Computed values

formula & space group & system & measured & functional & result \\
\hline
Sr$_2$HfPbO$_6$ & #14 & - & - & SevenNet-0+D3(BJ) (machine-learned potential) & compression modulus 132 GPa \\
La2SiN3 & Cmce & - & - & DFT (r2SCAN) & N(E$_F$) 0.31 per eV per atom \\
Pb3Bi2S6 & C2/m & - & - & r²SCAN+rVV10 & mean vibrational wavenumber of the Pb sublattice 60 1/cm; mean vibrational wavenumber of the Bi sublattice 76 1/cm; mean vibrational wavenumber of the S sublattice 185 1/cm \\
Cu$_7$Zn$_4$Al & #2 & - & - & DFT (r2SCAN) & plasma frequency ω$_p$ 7.45 eV; √⟨v_F²⟩ 10.1 ×10⁵ m/s; bulk resistivity × electron mean free path 9.51 ×10⁻¹⁶ Ω m²; min. plasma freq. 6.94 eV; maximum plasma energy ħω_p 8.09 eV; resistivity × MFP along the best axis 8.51 ×10⁻¹⁶ Ω m² \\
MnAl$_3$ & #139 & - & - & DFT (r2SCAN) & volume 15 Å³/atom \\
Y$_2$NiPtGa$_4$ & #38 & - & - & DFT (r2SCAN) & ΔH$_f$ -0.8 eV atom⁻¹ \\
Tl$_6$SeSF$_2$ & #1 & - & - & r²SCAN+rVV10 & S 3p orbital occupancy per atom 4.6; band center ε_3p − E$_{VBM}$ of occupied S states -2.09 eV; F 2p orbital occupancy per atom 5.6; band center ε_2p − E$_{VBM}$ of occupied F states -4.29 eV \\
AgCuF$_6$ & #149 & - & - & hybrid DFT (HSE06) & wavenumber of the lowest-lying optical phonon at the Brillouin zone centre (negative if imaginary) 144.2 1/cm \\
Rb$_2$Pa(BO$_3$)$_2$ & #166 & - & - & DFT (r2SCAN) & m$_e$* (DOS) 1.9 mₑ; effective density of states for electrons at T = 300 K 6.6e+19 cm^-3; energy separation to the next conduction band of the same spin 0.24 eV; m$_h$* (DOS) 19 mₑ; valence-band effective DOS at 300 K 2.1e+21 cm^-3 \\
LuTa$_3$O$_9$ & #11 & - & - & r²SCAN+rVV10 & net spin moment 0.0 μ_B/atom \\
α-rhombohedral elemental boron & - & - & B (phase not stated): Poisson's ratio 0.089, longitudinal speed of sound 13.9 km/s, transverse speed of sound 9 km/s, Debye temperature 1250 K (mean value) & DFT (r2SCAN) & elastic stiffness c33 629.5 GPa; elastic stiffness c44 221.4 GPa; isotropic Poisson ratio (VRH) 0.132; longitudinal sound velocity v$_l$ (polycrystalline) 14.11 km s⁻¹; transverse elastic wave velocity in the polycrystal 9.189 km s⁻¹; θ$_D$ from the mean sound velocity 1551 K \\
PdSiSe$_3$ & #12 & - & - & r²SCAN+rVV10 & shear modulus μ 12.5 GPa; elastic modulus 32.4 GPa; Poisson ratio (ν) 0.29; calculated density 5.17 g/cc; incompressibility K 21.3 GPa; universal anisotropy 4.9 \\
scheelite-type zirconium(IV) silicate & - & - & - & DFT (r2SCAN) & one-dimensional r.m.s. amplitude of vibration of zirconium atoms at 0 K 0.031 angstrom; one-dimensional r.m.s. amplitude of vibration of silicon atoms at 0 K 0.038 angstrom; one-dimensional r.m.s. amplitude of vibration of oxygen atoms at 0 K 0.050 angstrom \\
C$_{14}$H$_{22}$Cl$_4$N$_2$NiO$_{10}$ & #2 & - & - & r²SCAN+rVV10 & electron effective mass 42.00 mₑ \\
ZnSnF$_4$ & #1 & - & - & DFT (r2SCAN) & phonon free energy F$_{ph}$(50 K) 41 meV per atom; phonon free energy F$_{ph}$(100 K) 37 meV per atom; phonon free energy F$_{ph}$(200 K) 21 meV per atom; phonon free energy F$_{ph}$(298 K) -5 meV per atom; phonon free energy F$_{ph}$(600 K) -126 meV per atom; phonon free energy F$_{ph}$(1000 K) -345 meV per atom \\
GaAlSb2 & P-4m2 & O on Sb's site & - & hybrid DFT (HSE06) & (+1/-1) defect level above the top of the valence band 0.73 eV; (+1/-1) defect level below the bottom of the conduction band 0.36 eV \\
MoNbPd$_4$ & #47 & - & - & r²SCAN+SOC & volume 15 Å³/atom \\
HfRuBr$_6$ & #162 & - & - & HSE06+BSE & energy of the lowest optically active exciton 2.424 eV \\
Ba$_2$ZnSb$_2$(110)/KYS$_2$(0001) junction & - & - & - & r²SCAN+rVV10 & separation work 0.70 J/m2; shortest distance across the interface 3.18 angstrom; interface dipole 2.34 eV \\
C$_{11}$H$_{14}$N$_3$O$_5$P & #2 & - & - & r²SCAN+rVV10 & O 2p orbital occupancy per atom 4.7; band center ε_2p − E$_{VBM}$ of occupied O states -3.78 eV; N 2p orbital occupancy per atom 3.0; band center ε_2p − E$_{VBM}$ of occupied N states -4.79 eV \\
Ba$_4$Ga$_2$O$_7$ & #14 & La$_{Ba}$ defect, site multiplicity 4, Wyckoff letter e, coordinates 0.25 0.21 0.96 & - & r²SCAN with HSE06 band edges & unpaired electron count at charge +1 0.00; unpaired electron count at charge 0 1; unpaired electron count at charge -1 0.00 \\
Sr12Co10O27 & P1 & - & - & r²SCAN+U shifted to the HSE06 gap & long-wavelength limit of the optical refractive index n$_∞$ 2.08; electronic dielectric constant 4.32; refractive index at a wavelength of 589 nm 2.18; birefringence in the long-wavelength limit 0.235; double refraction for 589 nm light 0.299; direct absorption onset at α = 1 μm⁻¹ 2.55 eV \\
BiMnSe$_2$I & #12 & - & - & r²SCAN+rVV10 & hydrostatic pressure coefficient of the energy gap 6.2 meV/GPa; computed change in band gap per unit volumetric strain -0.24 eV; computed direct band gap deformation potential ∂E$_g$,dir/∂ln V -1.03 eV; slope of ln(magnetic moment) vs. ln(volume) 0.13; incompressibility K 38.2 GPa \\
Rb$_2$KAgO & #123 & - & - & r²SCAN+rVV10 & ab-plane effective electron mass 0.34 mₑ; electron effective mass along [001] 0.46 mₑ \\